[vdW-DF3-opt1] Ir4Sn3Pb5 (P-43m): highest zone-centre vibration of the computed cell = 152.6 cm⁻¹
[PET-OMat-S (machine-learned potential)] Cd3Zn2Se2Te3 (R3m), -1.5% biaxial strain in the (0001) plane: volume = 30.4 Å³ per atom
[DFT (r2SCAN)] VCr2Mn (F-43m, cubic): wavelength (dip in reflectance) = 410 nm, reflectance (dip in reflectance) = 50 %
[r2SCAN + spin-orbit coupling] LaYZr2O7 (Imma, orthorhombic), holes in the valence band: highest power factor over relaxation time (300 K) = 28 ×10¹⁰ W/(m K² s), highest power factor over relaxation time (600 K) = 34 ×10¹⁰ W/(m K² s), highest power factor over relaxation time (900 K) = 32 ×10¹⁰ W/(m K² s)